Computed values

tetragonal NaBaAlWO$_{6}$ in P4/nmm; a learned potential, on a structure that the potential relaxed and DFT didn't; MLIP-relaxed volume (no DFT relaxation) 11.45 Å3/atom; E$_{f}$ (MLIP energy and geometry, not DFT-relaxed) -2.820 eV/atom; ML-potential decomposition energy (negative if stable, structure relaxed by the potential and not by DFT) 69 meV atom⁻¹
trigonal Zr$_{2}$NbHg$_{2}$N$_{2}$ in P$\bar{3}$m1; a learned potential, on a structure that the potential relaxed and DFT didn't; MLIP-relaxed volume (no DFT relaxation) 16.00 Å3/atom; E$_{f}$ (MLIP energy and geometry, not DFT-relaxed) -1.025 eV/atom; ML-potential decomposition energy (negative if stable, structure relaxed by the potential and not by DFT) 85 meV atom⁻¹
tetragonal BaTa$_{20}$Te$_{10}$ in I4/m; a learned potential, on a structure that the potential relaxed and DFT didn't; MLIP-relaxed volume (no DFT relaxation) 23.71 Å3/atom; E$_{f}$ (MLIP energy and geometry, not DFT-relaxed) -0.307 eV/atom; ML-potential decomposition energy (negative if stable, structure relaxed by the potential and not by DFT) 77 meV atom⁻¹
YCr4C4 in I4/m; a learned potential, on a structure that the potential relaxed and DFT didn't; MLIP-relaxed volume (no DFT relaxation) 10.69 Å3/atom; E$_{f}$ (MLIP energy and geometry, not DFT-relaxed) -0.187 eV/atom; ML-potential decomposition energy (negative if stable, structure relaxed by the potential and not by DFT) 7 meV atom⁻¹